{"compound": "Ag1 Al1 Mg2 Se4", "space_group": "I-42m", "system": "electron carriers", "method": "r2SCAN with spin–orbit coupling", "highest power factor over relaxation time (300 K) [×10¹⁰ W/(m K² s)]": 1.8, "highest power factor over relaxation time (600 K) [×10¹⁰ W/(m K² s)]": 4.9, "highest power factor over relaxation time (900 K) [×10¹⁰ W/(m K² s)]": 8.8}
{"compound": "Ag2 Cd1 S4 Si1", "space_group": "I-42m", "system": "electron carriers", "method": "HSE06 with spin–orbit coupling", "highest power factor over relaxation time (300 K) [×10¹⁰ W/(m K² s)]": 1.9, "highest power factor over relaxation time (600 K) [×10¹⁰ W/(m K² s)]": 5.3, "highest power factor over relaxation time (900 K) [×10¹⁰ W/(m K² s)]": 9.5}
{"compound": "Se1 Te1 Zn2", "space_group": "R3m", "system": "p-type transport", "method": "HSE06 with spin–orbit coupling", "highest power factor over relaxation time (300 K) [×10¹⁰ W/(m K² s)]": 3.4, "highest power factor over relaxation time (600 K) [×10¹⁰ W/(m K² s)]": 10, "highest power factor over relaxation time (900 K) [×10¹⁰ W/(m K² s)]": 19}
{"compound": "Ag2 Cd1 Ge1 S4", "space_group": "Pna21", "system": "p-type transport", "method": "r2SCAN with spin–orbit coupling", "highest power factor over relaxation time (300 K) [×10¹⁰ W/(m K² s)]": 9.6, "highest power factor over relaxation time (600 K) [×10¹⁰ W/(m K² s)]": 20, "highest power factor over relaxation time (900 K) [×10¹⁰ W/(m K² s)]": 25}
{"compound": "Al1 Cu1 Mg14 O16", "space_group": "Pmmm", "system": "electron carriers", "method": "HSE06 with spin–orbit coupling", "highest power factor over relaxation time (300 K) [×10¹⁰ W/(m K² s)]": 2.5, "highest power factor over relaxation time (600 K) [×10¹⁰ W/(m K² s)]": 6.9, "highest power factor over relaxation time (900 K) [×10¹⁰ W/(m K² s)]": 13}
{"compound": "Rh1 Si1 Te1", "space_group": "P21/c", "system": "electron carriers", "method": "r2SCAN with spin–orbit coupling", "remark": "The undoped crystal's own electrons and holes change the coefficient by 10 μV/K or more up to 10¹⁸ per cm³ at 600 K and up to 10¹⁹ at 900 K, and the second set's often at heavier doping and lower temperature too. Those values, of which some even have their sign reversed, hang on the gap, and on giving electrons and holes the same relaxation time. r2SCAN usually makes a gap too narrow. HSE06 gives these bands a gap of 0.95 eV", "highest power factor over relaxation time (with a coefficient of at least 100 microvolt per K, 300 K) [×10¹⁰ W/(m K² s)]": 16}
{"compound": "barite-type BaCrO4", "system": "electron carriers", "method": "r2SCAN with spin–orbit coupling", "remark": "The electrons are so heavy that they may hop rather than move in bands, which the calculation assumes", "highest power factor over relaxation time (300 K) [×10¹⁰ W/(m K² s)]": 13, "highest power factor over relaxation time (600 K) [×10¹⁰ W/(m K² s)]": 14, "highest power factor over relaxation time (900 K) [×10¹⁰ W/(m K² s)]": 13}
{"compound": "Ba2 O1 Sn1 Sr1", "space_group": "Imma", "system": "electron carriers", "method": "r2SCAN with spin–orbit coupling", "remark": "The undoped crystal's own electrons and holes change the coefficient by 10 μV/K or more up to 10¹⁹ per cm³ at 300 K, up to 10²⁰ at 600 K and up to 10²⁰ at 900 K, and the second set's often at heavier doping and lower temperature too. Those values, of which some even have their sign reversed, hang on the overlap, and on giving electrons and holes the same relaxation time. r2SCAN can close a real gap. HSE06 gives these bands no gap", "highest power factor over relaxation time (with a coefficient of at least 100 microvolt per K, 600 K) [×10¹⁰ W/(m K² s)]": 8.1, "highest power factor over relaxation time (with a coefficient of at least 100 microvolt per K, 900 K) [×10¹⁰ W/(m K² s)]": 40}
{"compound": "RuIn3", "space_group": "P42/mnm", "system": "holes", "method": "r2SCAN with spin–orbit coupling", "remark": "The undoped crystal's own electrons and holes change the coefficient by 10 μV/K or more up to 10¹⁹ per cm³ at 600 K and up to 10²⁰ at 900 K, and the second set's often at heavier doping and lower temperature too. Those values hang on the gap, and on giving electrons and holes the same relaxation time. HSE06 gives these bands a gap of 0.56 eV", "highest power factor over relaxation time (300 K) [×10¹⁰ W/(m K² s)]": 9.2, "highest power factor over relaxation time (600 K) [×10¹⁰ W/(m K² s)]": 27, "highest power factor over relaxation time (900 K) [×10¹⁰ W/(m K² s)]": 42}
{"compound": "Be1 Cd1 P4 Si2", "space_group": "I-4", "system": "p-type transport", "method": "r2SCAN with spin–orbit coupling", "highest power factor over relaxation time (300 K) [×10¹⁰ W/(m K² s)]": 21, "highest power factor over relaxation time (600 K) [×10¹⁰ W/(m K² s)]": 62, "highest power factor over relaxation time (900 K) [×10¹⁰ W/(m K² s)]": 96}
{"compound": "Cd1 Cu2 Ge1 Se2 Te2", "space_group": "C2", "system": "electron carriers", "method": "HSE06 with spin–orbit coupling", "highest power factor over relaxation time (300 K) [×10¹⁰ W/(m K² s)]": 4.0, "highest power factor over relaxation time (600 K) [×10¹⁰ W/(m K² s)]": 12, "highest power factor over relaxation time (900 K) [×10¹⁰ W/(m K² s)]": 22}
{"compound": "As1 Pd1 Tm1", "space_group": "Pnma", "system": "p-type transport", "method": "r2SCAN with spin–orbit coupling", "remark": "The undoped crystal's own electrons and holes change the coefficient by 10 μV/K or more up to 10¹⁹ per cm³ at 300 K, up to 10²⁰ at 600 K and up to 10²⁰ at 900 K, and the second set's often at heavier doping and lower temperature too. Those values, of which some even have their sign reversed, hang on the gap, and on giving electrons and holes the same relaxation time. r2SCAN usually makes a gap too narrow. In the DFT code and without spin-orbit coupling, HSE06 gives these bands no gap", "highest power factor over relaxation time (300 K) [×10¹⁰ W/(m K² s)]": 6.3, "highest power factor over relaxation time (600 K) [×10¹⁰ W/(m K² s)]": 6.6, "highest power factor over relaxation time (900 K) [×10¹⁰ W/(m K² s)]": 7.0}